First-principles data

Within HSE06, Al₃In₃Sb₂As₄ [P3m1] is found to have a volume of the conventional unit cell of 333.1 Å³ and a number of formula units Z of 1.

Within r2SCAN, CuPtZrHf [Amm2] is found to have a unit cell volume (8 atoms) of 145.4 Å³.